Bi$_2$SrO$_4$ (C2/m) by LDA -> unit cell volume 467.5 Å³, number of atoms in the cell 28
Cs3KH4 (Pm-3m) by MS1 -> unit cell volume (8 atoms) 253.0 Å³
TiNi4Si5 (P4/mmm) by PBEsol -> unit cell volume (10 atoms) 115.9 Å³, volume per atom 11.59 Å³
Rh$_4$TiHf$_3$As$_4$ (P-43m) by r2SCAN -> cell volume 216.0 Å³, number of formula units Z 1, volume per atom 18.00 Å³
MgTe (F-43m) by BLYP -> unit cell volume (8 atoms) 289.2 Å³, volume per atom 36.14 Å³
In$_2$Ag$_3$Au (P-6m2) by MACE-MPA-0 (machine-learned potential) -> unit cell volume 118.7 Å³, number of formula units Z 1
ordered Ba$_{0.5}$Sr$_{0.5}$ (Pm-3m) by PBEsol -> unit-cell volume (2 atoms) 110.0 Å³
IrHf$_2$Si$_2$ (P4/mbm) by MACE-MPA-0 (machine-learned potential) -> conventional cell volume 161.4 Å³, number of atoms in the cell 10
Cd$_2$Rh$_3$Sr (P6/mmm) by r2SCAN -> volume of the unit cell (6 atoms) 118.2 Å³, volume per atom 19.70 Å³
ZrTl$_2$B$_6$O$_{12}$ (R-3) by r²SCAN+rVV10 -> unit cell volume (hexagonal axes, Z = 3) 772.4 Å³
Nb$_2$Ta$_5$Te (Pmmm) by r2SCAN -> unit cell volume 147.6 Å³, number of formula units Z 1, volume per atom 18.45 Å³
Sn$_2$CaSe$_3$ (Immm) by r2SCAN -> volume of the unit cell (Z = 2) 326.4 Å³, volume per atom 27.20 Å³
Cu$_3$AgO$_2$ (R-3m) by PBEsol -> volume of the unit cell (hexagonal axes) 247.9 Å³, number of formula units Z 3
Sn$_4$In$_3$Ir$_{15}$B$_8$ (P-62m) by r2SCAN -> unit-cell volume 439.8 Å³, number of formula units Z 1
Al2AgTlSi2O8 (R3, no. 146) by r2SCAN -> unit cell volume (hexagonal axes) 2253 Å³, number of formula units Z 9, volume per atom 17.88 Å³
TaSc$_2$C$_2$ (C2/c) by r²SCAN+SOC -> unit cell volume (20 atoms) 291.0 Å³, volume per atom 14.55 Å³
WCu6Sn (P4/mmm) by r2SCAN -> cell volume (Z = 1) 106.9 Å³
Ga$_3$La (Pmmn) by HSE12s -> cell volume (8 atoms) 174.2 Å³, volume per atom 21.77 Å³
AuKSe$_2$ (P4/mbm) by r2SCAN -> unit cell volume 223.4 Å³, number of atoms in the cell 8
CsVMo2O8 (P-3m1) by MACE-MPA-0 (machine-learned potential) -> unit cell volume (12 atoms) 246.3 Å³
In$_4$Mg$_5$Li$_6$Cl$_{20}$ (C2/m) by r²SCAN+rVV10 -> conventional cell volume (70 atoms) 1520 Å³, volume per atom 21.72 Å³
Al$_4$CoPt (P4/mmm) by PBEsol -> volume of the conventional unit cell (6 atoms) 95.83 Å³
strontium nickelate (P6$_3$mc) by r2SCAN -> cell volume 120.1 Å³, number of atoms in the cell 10, volume per atom 12.01 Å³
jalpaite (CuAg$_3$S$_2$) by OFR2 -> conventional cell volume 848.2 Å³, number of formula units Z 8
Ti$_3$ScN$_4$ (Pm-3m) by PBE -> unit cell volume (8 atoms) 80.11 Å³
Cu$_3$Y$_2$O$_6$ (C2/m) by r²SCAN+U -> unit cell volume 271.3 Å³, number of formula units Z 2
Al$_2$ZnMgSb$_2$Te$_2$ (Pmn2$_1$) by r2SCAN -> conventional cell volume 484.0 Å³, number of formula units Z 2, volume per atom 30.25 Å³
InAuZnSe$_3$ (Cm) by r²SCAN+rVV10 -> volume of the unit cell (Z = 2) 307.3 Å³
Pd$_2$TaScGe$_2$ (R3m) by PET-OMat-S (machine-learned potential) -> unit-cell volume (hexagonal axes) 337.7 Å³, number of atoms in the cell 18
AlIn$_5$N$_4$As$_2$ (P3m1) by PET-OMat-S (machine-learned potential) -> unit cell volume 226.0 Å³, number of formula units Z 1
B1 scandium mononitride by PBE -> unit cell volume (Z = 4) 91.81 Å³
Ni5Au3In4 (P3m1) by PET-OMat-S (machine-learned potential) -> volume of the unit cell (12 atoms) 193.5 Å³